r2SCAN meta-GGA gives In3Mg12Rh [P4/mmm, no. 123] a L* value of 91, a CIE a* of 1, a yellowness (b*) of 1 and a C* of 1.

r2SCAN meta-GGA predicts that Y3IrGa5 [P-62m] has a L* value of 77, a CIE a* of -2, a yellowness (b*) of 0.00 and a C* of 2.